Crystal & Symmetry & Theory & Result \\
\hline
LiBa3RuIrO9 & P63mc & r²SCAN & electron density of states mass 3.2 m_e; effective density of conduction states at 300 K 1.4e+20 per cm³; distance to the next conduction band of its spin 0.00 eV; distance to the conduction bottom of the other spin 0.78 eV; hole mass 3.6 m_e; hole density of states mass 4.5 m_e \\
Ga2AlCrSe6 & C2/c & r²SCAN & electron density of states mass 2.2 m_e; effective density of conduction states at 300 K 8.5e+19 per cm³; distance to the next conduction band of its spin 0.10 eV; hole mass 0.85 m_e; hole density of states mass 2.3 m_e; effective density of valence states at 300 K 8.8e+19 per cm³ \\
ZrCs2Te3O12 & #166 & r²SCAN & electron density of states mass 0.49 m_e; effective density of conduction states at 300 K 8.6e+18 per cm³; distance to the next conduction band 2.83 eV; hole mass 2.9 m_e; hole density of states mass 8.2 m_e; effective density of valence states at 300 K 5.9e+20 per cm³ \\
Pu2I2Cl3 & #12 & r2SCAN+rVV10 & electron density of states mass 10 m_e; effective density of conduction states at 300 K 8.4e+20 per cm³; distance to the next conduction band of its spin 0.18 eV; distance to the conduction bottom of the other spin 1.37 eV; hole mass 17 m_e; hole density of states mass 15 m_e \\